Simulation summary

We ran DFT (PBEsol) on N₄O₂Ti₃Zr [Cm] (remark: doubtful: the cell and its end members may not have kept one structure) and found that its formation energy referenced to the C2/m phases of Ti₂N₂O and Zr₂N₂O is -7.582 meV atom⁻¹.